Fe3Co7 [P4/mmm] was studied in r2SCAN+rVV10, where its width of the photon-energy interval showing hyperbolic behaviour equals 0.00 eV, its C* value in CIELAB colour space equals 4, its lightness L* equals 75, its redness (a*) equals 2, its b* value equals -3 and its plasma energy (minimum over polarisation directions) equals 6.75 eV.
Within r²SCAN, SrLaBi [#139] is found to have a width of the photon-energy interval showing hyperbolic behaviour of 0.37 eV, a C* value in CIELAB colour space of 5, a lightness L* of 66, a redness (a*) of 0.00, a b* value of -5 and a plasma energy (minimum over polarisation directions) of 0.74 eV.